Crystal  Symmetry  System  Functional  Remark  Result
rock-salt lutetium(III) nitride  -  -  DFT-PBEsol  -  electronic density of states near the Fermi level (within about 0.4 eV) 0.049 states/eV per atom; Voigt–Reuss–Hill shear modulus 152.9 GPa; E_Hill 359.7 GPa; elastic constant C11 401.1 GPa; elastic constant C12 77.01 GPa; elastic constant C44 147.1 GPa
lacunar spinel GaTa₄Se₈  -  Ga_Se× (3-fold site), 26-site supercell  DFT-PBE  -  electronic density of states near the Fermi level (within about 0.4 eV) 0.342 states/eV per atom
inverse perovskite Sc₃InC  -  -  DFT (r2SCAN)  doubtful: the average over energy may be far from the value at the Fermi level itself, and can even change the other way  electronic density of states near the Fermi level (within about 0.4 eV) 0.202 states/eV per atom
orthorhombic Co5 Pd1  Amm2, orthorhombic  +3% biaxial strain in (001), no Poisson relaxation  DFT-PBEsol  -  electronic density of states near the Fermi level (within about 0.4 eV) 1.038 states/eV per atom; spin polarisation near the Fermi level -68.18 %; highest spin moment of any atom 1.783 μB; average in-plane stress (tensile positive) 13.57 GPa